First-principles data

Task: estimate the r2SCAN meta-GGA result for Ti6CN5 (C2/m).
Answer: plasma frequency 5.4 eV, Fermi velocity vF (rms) 0.56 ×10⁶ m/s, electron–phonon coupling-weighted log-average phonon energy ħω_log 38 meV, Allen–Dynes root-mean-square phonon frequency ω2 46 meV, λ⟨(ħω)²⟩ 1100 meV² and median phonon energy weighted by α²F(ω)/ω 36 meV

Task: estimate the r2SCAN meta-GGA result for Ni₃Ge₄ (#12).
Answer: plasma frequency 4.6 eV, Fermi velocity vF (rms) 0.52 ×10⁶ m/s, total DOS at the Fermi level (both spins) 0.43 per eV per atom, λe-ph 0.41, electron–phonon transport coupling constant λtr 0.44 and energy below which phonons contribute 50% of the transport coupling constant λtr 16 meV

Task: estimate the r2SCAN meta-GGA result for η-carbide-type Zn₃Ti₃O.
Answer: plasma frequency 2.1 eV, Fermi velocity vF (rms) 0.17 ×10⁶ m/s, electron–phonon coupling-weighted log-average phonon energy ħω_log 23 meV, Allen–Dynes root-mean-square phonon frequency ω2 28 meV, λ⟨(ħω)²⟩ 440 meV² and median phonon energy weighted by α²F(ω)/ω 23 meV

Q: What does r2SCAN meta-GGA give for Al₉Co₂ (#14)?
A: The plasma frequency is 3.2 eV, the Fermi velocity vF (rms) is 0.48 ×10⁶ m/s, the electron–phonon coupling-weighted log-average phonon energy ħω_log is 26 meV, the Allen–Dynes root-mean-square phonon frequency ω2 is 30 meV, the λ⟨(ħω)²⟩ is 250 meV² and the median phonon energy weighted by α²F(ω)/ω is 28 meV.

Q: What does r2SCAN meta-GGA give for RhNiP (#129)?
A: The plasma frequency is 3.2 eV, the Fermi velocity vF (rms) is 0.63 ×10⁶ m/s, the electron–phonon coupling-weighted log-average phonon energy ħω_log is 16 meV, the Allen–Dynes root-mean-square phonon frequency ω2 is 23 meV, the λ⟨(ħω)²⟩ is 84 meV² and the median phonon energy weighted by α²F(ω)/ω is 15 meV.

Task: estimate the r2SCAN meta-GGA result for Al₂ZnAg (#166).
Answer: plasma frequency along the a axis 8.4 eV and c-axis plasma frequency 5.5 eV

Q: What does r2SCAN meta-GGA give for Y₃Si₅ (#43)?
A: The plasma frequency is 2.6 eV, the Fermi velocity vF (rms) is 0.35 ×10⁶ m/s, the total DOS at the Fermi level (both spins) is 0.41 per eV per atom, the λe-ph is 0.47, the electron–phonon transport coupling constant λtr is 0.47 and the energy below which phonons contribute 50% of the transport coupling constant λtr is 22 meV.

Task: estimate the r2SCAN meta-GGA result for Al₆Fe (#63).
Answer: plasma frequency 3.3 eV, Fermi velocity vF (rms) 0.41 ×10⁶ m/s, total DOS at the Fermi level (both spins) 0.35 per eV per atom, λe-ph 0.45, electron–phonon transport coupling constant λtr 0.45 and energy below which phonons contribute 50% of the transport coupling constant λtr 26 meV

Q: What does r2SCAN meta-GGA give for lanthanum hexaboride (#221)?
A: The plasma frequency is 5.5 eV, the Fermi velocity vF (rms) is 1.02 ×10⁶ m/s, the electron–phonon coupling-weighted log-average phonon energy ħω_log is 30 meV, the Allen–Dynes root-mean-square phonon frequency ω2 is 60 meV, the λ⟨(ħω)²⟩ is 820 meV² and the median phonon energy weighted by α²F(ω)/ω is 14 meV.
In experiments on LaB6 (Pm-3m), the plasma energy is 4.2 eV (single crystal, conduction electrons, free-electron part of permittivity zero, Kramers-Kronig of reflectivity).

Q: What does r2SCAN meta-GGA give for NiIrZn2 (P4/mmm)?
A: The plasma frequency is 5.6 eV, the Fermi velocity vF (rms) is 0.73 ×10⁶ m/s, the total DOS at the Fermi level (both spins) is 0.28 per eV per atom, the λe-ph is 0.11, the electron–phonon transport coupling constant λtr is 0.13 and the energy below which phonons contribute 50% of the transport coupling constant λtr is 12 meV.

Q: What does r2SCAN meta-GGA give for AgCu₄Ho (#216)?
A: The plasma frequency is 3.5 eV, the Fermi velocity vF (rms) is 0.34 ×10⁶ m/s, the electron–phonon coupling-weighted log-average phonon energy ħω_log is 15 meV, the Allen–Dynes root-mean-square phonon frequency ω2 is 17 meV, the λ⟨(ħω)²⟩ is 92 meV² and the median phonon energy weighted by α²F(ω)/ω is 15 meV.

Q: What does r2SCAN meta-GGA give for Sc3Ge7 (Cmmm)?
A: The plasma frequency along the a axis is 5.5 eV, the Drude plasma frequency along b is 3.2 eV and the c-axis plasma frequency is 4.9 eV.